First-principles data

Calculations on PbGa2S2Se2 (Cccm) with DFT (PBEsol) yield a unit cell volume (Z = 4) of 677.3 Å³.
With SevenNet-l3i5 (machine-learned potential), we obtain for YAg2In (Fm-3m) a cell volume V of 345.5 Å³ and a number of atoms in the cell of 16.
Calculations on monoclinic W₃Mo (P2/m) with PET-OMAD-S (machine-learned potential) yield a unit cell volume of 62.48 Å³, a number of formula units Z of 1 and a volume per atom of 15.62 Å³.
Calculations on triclinic TaNb₂WO₈ (P1̄) with DFT (PBE) yield a unit cell volume of 141.8 Å³ and a number of atoms in the cell of 12.
Calculations on orthorhombic MgCdHg₂S₄ (Pmm2) with r²SCAN+D3(BJ) yield a unit cell volume of 197.0 Å³ and a number of atoms in the cell of 8.
Calculations on tetragonal In₃SbTe₂ (IST) (I4/mmm) with r²SCAN+rVV10 yield a unit cell volume of 345.7 Å³ and a number of atoms in the cell of 12.
Calculations on BaSrF4 (P4/nmm) with DFT (PBEsol) yield a unit cell volume (12 atoms) of 210.8 Å³.
Calculations on hexagonal LaLuO₃ (lanthanum lutetium oxide) (P6̄m2) with r2SCAN meta-GGA yield a unit-cell volume of 100.2 Å³ and a number of atoms in the cell of 5.
Calculations on RhCu2Al4 (Cmmm) with r2SCAN meta-GGA yield a unit cell volume of 199.3 Å³, a number of atoms in the cell of 14 and a volume per atom of 14.23 Å³.
With DFT-LDA, we obtain for monoclinic Na₂AuCuSe₂ (C2/m) a unit cell volume of 279.7 Å³ and a number of atoms in the cell of 12.
With r2SCAN meta-GGA, we obtain for tetragonal ScPt₂Ag (P4/mmm) a conventional cell volume of 65.22 Å³ and a number of atoms in the cell of 4.
With r2SCAN meta-GGA, we obtain for tetragonal IrRhAl₂ (P4/mmm) a conventional cell volume of 53.30 Å³, a number of atoms in the cell of 4 and a volume per atom of 13.33 Å³.
With r2SCAN meta-GGA, we obtain for tetragonal Ir₅InAl₄ (P4/mmm) a unit-cell volume of 141.1 Å³ and a number of formula units Z of 1.
Calculations on trigonal SrRhV₂O₈ (P3̄m1) with r2SCAN meta-GGA yield a unit-cell volume (12 atoms) of 175.6 Å³.
Calculations on tetragonal PdNiCuIn (I4̄m2) with HSE12 yield a cell volume (8 atoms) of 113.9 Å³ and a volume per atom of 14.24 Å³.
With MS2, we obtain for monoclinic Sr₂HfTiO₆ (C2/m) a volume of the conventional unit cell (20 atoms) of 255.4 Å³.
Calculations on Zr5Pb3 (P63/mcm) with optB88-vdW yield a volume of the unit cell (Z = 2) of 379.0 Å³.
With DFT (PBEsol), we obtain for hexagonal Nb₄SiC₂P (P6̄m2) a cell volume V (8 atoms) of 107.8 Å³.
With DFT (PBE), we obtain for monoclinic Ni₂Cu₃Al (Pm) a cell volume of 144.4 Å³ and a number of atoms in the cell of 12.
Calculations on Ra2Ba3Ge3 (I4cm) with r2SCAN meta-GGA yield a unit cell volume of 1267 Å³ and a number of formula units Z of 4.
Calculations on BaPdC2O6 (R-3m) with MACE-MPA-0 (machine-learned potential) yield a volume of the unit cell (hexagonal axes, Z = 3) of 419.5 Å³.
Calculations on tetragonal LiSrNb₂O₆F (I4̄m2) with r2SCAN meta-GGA yield a cell volume V (22 atoms) of 297.7 Å³.
Calculations on Hg3SSe2 (P3m1) with HISS yield a unit-cell volume (Z = 2) of 331.7 Å³.
Calculations on hexagonal CaIn₂ (P6₃/mmc) with DFT-LDA yield a cell volume (Z = 2) of 151.2 Å³.